Simulation summary

[r2SCAN] LaTa7O19 in P-6c2, No. 188: shear modulus = 36 GPa, modulus of elasticity = 103 GPa